Calculated properties

We ran r²SCAN on Rh2GeAs (Pmc2_1) and found that its phonon-limited resistivity at 300 K is 23.0 μΩ cm.
When AgAlSn (F-43m) is calculated with PBEsol (remark: doubtful: two programs disagree under PBEsol), the phonon-limited resistivity at 300 K is 14.7 μΩ cm.
When W7Cu (C2/m) (in the W7Ag lattice) is calculated with PBEsol, the phonon-limited resistivity at 300 K is 17.5 μΩ cm.
When SrPd5 (P6/mmm) is calculated with r²SCAN, the phonon-limited resistivity at 300 K is 21.0 μΩ cm.
We ran r²SCAN on ordered W0.25Mo0.75 (P2/m) and found that its phonon-limited resistivity at 300 K is 5.6 μΩ cm.
We ran PBEsol + spin-orbit coupling on Hf2NbC3 (P-3m1) and found that its phonon-limited resistivity at 300 K is 22.0 μΩ cm.
When SnP (I4mm) is calculated with r²SCAN, the phonon-limited resistivity at 300 K is 8.6 μΩ cm.
When Y2Ni3PdGe4 (P-4m2) is calculated with r²SCAN, the phonon-limited resistivity at 300 K is 23.0 μΩ cm.